| crystal | symmetry | system | theory | remark | result |
|---|---|---|---|---|---|
| YSc2N3 | Immm | - | GGA-PBEsol | doubtful | lowest q = 0 optical phonon frequency ν_opt (minus sign if imaginary) 155.9 cm⁻¹ |
| LaRh2Ga3 | P6/mmm | - | r²SCAN | - | shear modulus 29.6 GPa; modulus of elasticity in tension 82.4 GPa; Poisson coefficient 0.39; calculated density 8.57 g cm⁻³; bulk modulus under hydrostatic loading 124 GPa; A_U 1.5 |
| Ga4Se4TeS | Pmm2 | - | GGA-PBEsol | - | calculated band gap E_g 1.64 eV |
| double perovskite WFeCa2O6 | - | neutral vacancy on the O sublattice, in the oxygen-rich limit, 4e position at fractional coordinates 0.37, 0.22, 0.05 | r2SCAN+U | - | change in total magnetization 0.0 Bohr magnetons |
| wurtzite-stannite copper cadmium germanium sulfide | Pmn21 | - | r²SCAN | - | barrier height for polarisation switching, upper bound 210 meV/atom; upper bound on the polar well depth 210 meV/atom; excess energy of the non-polar reference phase over the polar crystal 210 meV/atom |
| K3PoS2 | P-62m | - | r2SCAN+rVV10 | - | charge-current spin polarization P_j -5 % |
| AgK2Sb | Cmcm | interstitial H, in the growth limit that most favours this defect | r2SCAN+rVV10 with HSE06 band edges | further charges may be stable | defect formation energy at the valence band maximum (q = +1) 0.61 eV; defect formation energy at the valence band maximum (q = -1) 2.57 eV |
| YbCs2Cl4 | I4/mmm | +0.75% biaxial strain parallel to (001) | DFT-LDA | - | lowest q = 0 optical phonon frequency ν_opt (minus sign if imaginary) 40.32 cm⁻¹ |
| melilite-type Be2Pr2GeO7 | - | - | r²SCAN | - | elastic constant C11 275 GPa; elastic constant C12 116 GPa; elastic constant C13 96.9 GPa; elastic constant C33 249 GPa; elastic constant C44 78.2 GPa; elastic constant C66 89.9 GPa |
| Cd3Mg2Se5 | I-4m2 | +0.5% biaxial strain parallel to (001) | r²SCAN | - | lattice parameter along the a axis 4.314 Å; cell parameter along the c axis 29.94 Å; calculated density 4.653 g cm⁻³; average nearest-neighbor distance 2.610 Å; distance from cadmium to the closest atom in its first coordination shell 2.653 Å; largest Cd–ligand distance in the first coordination shell 2.658 Å |
| In8SbAs7 | F-43m | S on As's site | a hydrogen-like model (on r2SCAN+rVV10's band mass) | a hydrogen-like estimate | donor level below the CBM (HSE06) 0.00 eV; HSE06 ionization energy of the deepest defect level, measured from the nearer band edge 0.00 eV |
| Cs2Te5 | Cmcm | - | r2SCAN+rVV10 | - | E_above_hull 0.0 meV/atom; E_coh 2.70 eV atom⁻¹; calculated density 5.14 g cm⁻³; formation enthalpy with spin-orbit coupling -0.684 eV atom⁻¹ |